formula & symmetry & theory & result \\
\hline
tetragonal CoNiSb & P4/nmm & r²SCAN & electronic density of states at the Fermi level N(E$_F$) 1.01 per eV per atom \\
tetragonal YZrBi & P4/nmm & r²SCAN+rVV10 & G 38.5 GPa; modulus of elasticity 99.7 GPa; Poisson ratio (ν) 0.29; density 8.16 g cm⁻³; bulk modulus B 80.4 GPa; universal elastic anisotropy index 1.2 \\